* Mn2CeSi2 [I4/mmm]: r2SCAN meta-GGA product of resistivity and electron mean free path along the least favourable axis 27.7 ×10⁻¹⁶ Ω m², current spin polarisation P -19 %
* ZrMgSc6 [P4/mmm]: r2SCAN meta-GGA product of resistivity and electron mean free path along the least favourable axis 54.3 ×10⁻¹⁶ Ω m²
* SnInFe3S2 [R-3m]: r2SCAN meta-GGA product of resistivity and electron mean free path along the least favourable axis 64.3 ×10⁻¹⁶ Ω m², current spin polarisation P 94 %
* ZnPd2AuO6 [Cmmm]: r2SCAN meta-GGA product of resistivity and electron mean free path along the least favourable axis 396 ×10⁻¹⁶ Ω m²
* InTi4SbN2 [P-6m2]: r2SCAN meta-GGA product of resistivity and electron mean free path along the least favourable axis 35.1 ×10⁻¹⁶ Ω m²
* Pd6Mg5Sb [Cmmm]: r2SCAN meta-GGA product of resistivity and electron mean free path along the least favourable axis 12.9 ×10⁻¹⁶ Ω m²
* Ti5CrRu6 [Immm]: r2SCAN meta-GGA product of resistivity and electron mean free path along the least favourable axis 28.9 ×10⁻¹⁶ Ω m², current spin polarisation P -36 %
* Sn2Mg6Ba [P4/mmm]: r2SCAN meta-GGA product of resistivity and electron mean free path along the least favourable axis 24.4 ×10⁻¹⁶ Ω m²
* Al8Mn4Eu [I4/mmm]: r2SCAN meta-GGA product of resistivity and electron mean free path along the least favourable axis 19.6 ×10⁻¹⁶ Ω m², current spin polarisation P 28 %
* Ga3Zn4Ca2Si [P-4m2]: r2SCAN meta-GGA product of resistivity and electron mean free path along the least favourable axis 21.4 ×10⁻¹⁶ Ω m²
* Au4Ag3Cu [I4/mmm]: r2SCAN meta-GGA product of resistivity and electron mean free path along the least favourable axis 10.5 ×10⁻¹⁶ Ω m²
* LaRh5P2 [Immm]: r2SCAN meta-GGA product of resistivity and electron mean free path along the least favourable axis 20.9 ×10⁻¹⁶ Ω m²
* LaYRhPt [Amm2]: r2SCAN meta-GGA product of resistivity and electron mean free path along the least favourable axis 23.1 ×10⁻¹⁶ Ω m²
* In4MnAgS8 [R3m]: r2SCAN meta-GGA product of resistivity and electron mean free path along the least favourable axis 311 ×10⁻¹⁶ Ω m², current spin polarisation P 100 %
* In4CuIr [I4/mcm]: r2SCAN meta-GGA product of resistivity and electron mean free path along the least favourable axis 17.0 ×10⁻¹⁶ Ω m²
* In2Y [P6/mmm]: r2SCAN meta-GGA product of resistivity and electron mean free path along the least favourable axis 19.4 ×10⁻¹⁶ Ω m²
* Ga3Pt4CaBa2 [P-4m2]: r2SCAN meta-GGA product of resistivity and electron mean free path along the least favourable axis 27.6 ×10⁻¹⁶ Ω m²
* La6CP2S3 [C2/m]: r²SCAN+rVV10 product of resistivity and electron mean free path along the least favourable axis 28.6 ×10⁻¹⁶ Ω m²
* Ru4Zr3Y [R-3m]: r2SCAN meta-GGA product of resistivity and electron mean free path along the least favourable axis 16.5 ×10⁻¹⁶ Ω m²
* ZnPtCa [Cmcm]: r2SCAN meta-GGA product of resistivity and electron mean free path along the least favourable axis 28.3 ×10⁻¹⁶ Ω m²
* Al4Ag3 [I4mm]: r2SCAN meta-GGA product of resistivity and electron mean free path along the least favourable axis 14.5 ×10⁻¹⁶ Ω m²
* Hf4Ni3As8 [P-4m2]: r2SCAN meta-GGA product of resistivity and electron mean free path along the least favourable axis 78.8 ×10⁻¹⁶ Ω m²
* Ga12AuY3 [P4/mmm]: r2SCAN meta-GGA product of resistivity and electron mean free path along the least favourable axis 28.2 ×10⁻¹⁶ Ω m²
* Sr2WN3 [C2/c]: r2SCAN meta-GGA product of resistivity and electron mean free path along the least favourable axis 370 ×10⁻¹⁶ Ω m²
* Pd2TeO6 [P42/mnm]: r2SCAN meta-GGA product of resistivity and electron mean free path along the least favourable axis 80.8 ×10⁻¹⁶ Ω m²
* VTi2B4 [Immm]: r2SCAN meta-GGA product of resistivity and electron mean free path along the least favourable axis 17.9 ×10⁻¹⁶ Ω m²
* ScCu2Bi2O4S2 [I4/mmm]: r²SCAN+rVV10 product of resistivity and electron mean free path along the least favourable axis 430 ×10⁻¹⁶ Ω m²
* Ti6C5 [C2/m]: r2SCAN meta-GGA product of resistivity and electron mean free path along the least favourable axis 25.4 ×10⁻¹⁶ Ω m²
* OsScGe [P-62m]: r2SCAN meta-GGA product of resistivity and electron mean free path along the least favourable axis 326 ×10⁻¹⁶ Ω m²
* YLa4Te5 [I4/mmm]: r²SCAN+rVV10 product of resistivity and electron mean free path along the least favourable axis 22.4 ×10⁻¹⁶ Ω m²
* Ir7Sc3B2 [Cmmm]: r2SCAN meta-GGA product of resistivity and electron mean free path along the least favourable axis 33.2 ×10⁻¹⁶ Ω m²
* PtLi2Si3 [P63/mmc]: r2SCAN meta-GGA product of resistivity and electron mean free path along the least favourable axis 217 ×10⁻¹⁶ Ω m²